Simulation summary

Q: What does r2SCAN give for V₆CP₂ [C2/m]?
A: The 46 component of the elastic stiffness tensor in Voigt notation is -0.3 GPa.

Q: What does r²SCAN+rVV10 give for C₁₂H₁₁Br₂CuN₃ [P2₁]?
A: The 11 component of the elastic stiffness tensor in Voigt notation is 19.4 GPa, the 12 component of the elastic stiffness tensor in Voigt notation is 11.9 GPa, the 13 component of the elastic stiffness tensor in Voigt notation is 10.2 GPa, the 22 component of the elastic stiffness tensor in Voigt notation is 13.4 GPa, the 23 component of the elastic stiffness tensor in Voigt notation is 6.6 GPa and the 33 component of the elastic stiffness tensor in Voigt notation is 24.6 GPa.

Task: estimate the r2SCAN result for EuPdTl₂ [Cmcm].
Answer: 11 component of the elastic stiffness tensor in Voigt notation 70.1 GPa, 12 component of the elastic stiffness tensor in Voigt notation 54.4 GPa, 13 component of the elastic stiffness tensor in Voigt notation 60.5 GPa, 22 component of the elastic stiffness tensor in Voigt notation 68.5 GPa, 23 component of the elastic stiffness tensor in Voigt notation 38.2 GPa and 33 component of the elastic stiffness tensor in Voigt notation 69.3 GPa

Q: What does r2SCAN give for Mg2PdPt3Si4 [P-4m2] (remark: elastically unstable)?
A: The 11 component of the elastic stiffness tensor in Voigt notation is 133 GPa, the 12 component of the elastic stiffness tensor in Voigt notation is 142 GPa, the 13 component of the elastic stiffness tensor in Voigt notation is 144 GPa, the 33 component of the elastic stiffness tensor in Voigt notation is 241 GPa, the 44 component of the elastic stiffness tensor in Voigt notation is 17.7 GPa and the 66 component of the elastic stiffness tensor in Voigt notation is 28.5 GPa.

Task: estimate the r2SCAN result for Ba3Mg7Ge4 [C2/m].
Answer: 44 component of the elastic stiffness tensor in Voigt notation 37.4 GPa, 55 component of the elastic stiffness tensor in Voigt notation 21.9 GPa, 66 component of the elastic stiffness tensor in Voigt notation 35.3 GPa, 15 component of the elastic stiffness tensor in Voigt notation 0.3 GPa, 25 component of the elastic stiffness tensor in Voigt notation -3.8 GPa and 35 component of the elastic stiffness tensor in Voigt notation 9.5 GPa

Q: What does r²SCAN+U give for MnVF₄ [P2₁/c]?
A: The 44 component of the elastic stiffness tensor in Voigt notation is 46.6 GPa, the 55 component of the elastic stiffness tensor in Voigt notation is 33.0 GPa, the 66 component of the elastic stiffness tensor in Voigt notation is 64.2 GPa, the 15 component of the elastic stiffness tensor in Voigt notation is 15.8 GPa, the 25 component of the elastic stiffness tensor in Voigt notation is -6.0 GPa and the 35 component of the elastic stiffness tensor in Voigt notation is 18.1 GPa.

Q: What does r²SCAN+rVV10 give for C₆H₁₆F₂N₂O₆SU [P-1]?
A: The 11 component of the elastic stiffness tensor in Voigt notation is 43.0 GPa, the 12 component of the elastic stiffness tensor in Voigt notation is 20.3 GPa, the 13 component of the elastic stiffness tensor in Voigt notation is 21.0 GPa, the 22 component of the elastic stiffness tensor in Voigt notation is 65.0 GPa, the 23 component of the elastic stiffness tensor in Voigt notation is 17.3 GPa and the 33 component of the elastic stiffness tensor in Voigt notation is 46.6 GPa.

Task: estimate the r2SCAN result for SmCu₂In [Fm-3m].
Answer: 11 component of the elastic stiffness tensor in Voigt notation 141 GPa, 12 component of the elastic stiffness tensor in Voigt notation 65.7 GPa and 44 component of the elastic stiffness tensor in Voigt notation 40.2 GPa